LiCrSi$_{2}$O$_{6}$ pyroxene (C2/c, no. 15); r2SCAN+U; average voltage for complete lithium deintercalation 4.58 V